Computed values

hybrid DFT (HSE06) predicts that double perovskite NaLa2TaO6 (under biaxial strain of -1% in the (001) plane) has a longest O bond length in the first coordination shell of 1.995 Å and an ε_⊥ (normal to the (001) plane) of 1.167 %.